Calculated properties

[PBEsol] Ga2SbB2P5 in #8, on the lattice of Ga2AlB2P5: lowest optical phonon at the zone centre (negative if imaginary) = 39.78 cm⁻¹
[r²SCAN+rVV10] C9H8N2S in P43: mean Bader basin volume (C) = 10.5 Å³, mean Bader basin volume (H) = 5.5 Å³, mean Bader basin volume (N) = 15.6 Å³, mean Bader basin volume (S) = 25.0 Å³
[r2SCAN] YbH2P2O7 in #15: field gradient Vzz (H) = 2.32 ×10²¹ V/m², field gradient's asymmetry (H) = 0.13, quadrupole coupling size (H) = 0.161 MHz, highest NQR line (H) = 0.126 MHz, field gradient Vzz (P) = -5.90 ×10²¹ V/m², field gradient's asymmetry (P) = 0.75
[r2SCAN] Na2NiSiO4 in #10: density = 4.29 g/cm³, energy above competing phases = 156 meV/atom, cohesive energy = 4.91 eV/atom
[r2SCAN] YCu2Al5 intermetallic in #71: formation energy = -0.4 eV/atom
[r²SCAN+rVV10] Ta17.7La7.9Hf6O68.3 glass (remark: a learned potential made the glass): density = 7.673 g/cm³, Young's modulus = 91.513 GPa, mean coordination of the cations = 6.219, mean bond length = 2.155 Å, formation energy = -3.362 eV/atom
[LDA] Zr2PdGa intermetallic in #123 (remark: doubtful: it includes the strain energy of another functional's geometry): formation energy = -0.6 eV/atom
[r2SCAN] yttrium platinum chromium oxide YPtCrO6 in #163: mean Bader charge (Y) = 2.34 e, mean Bader charge (Pt) = 1.75 e, mean Bader charge (Cr) = 2.14 e, mean Bader charge (O) = -1.04 e
[r2SCAN] lanthanum scandium iridium germanide La2ScIr4Ge3 in #115: volume = 19 Å³/atom
[r2SCAN] copper nickel sulfide Cu3NiS4 in #121: colour CIELAB (L*) = 83, colour CIELAB (a*) = 1, colour CIELAB (b*) = 47, colour CIELAB (C*) = 47
[HSE06] cesium gold chloride Cs2AuCl in #63, +2.4% biaxial strain in the (001) plane, other dimensions held: mean distance to the nearest neighbour = 3.415 Å, shortest distance from Cs to its first shell of neighbours = 3.529 Å, longest distance from Cs to its first shell of neighbours = 3.722 Å
[r2SCAN] CaMgAg2 intermetallic in #166: mean Bader basin volume (Ca) = 14.9 Å³, mean Bader basin volume (Mg) = 9.0 Å³, mean Bader basin volume (Ag) = 33.8 Å³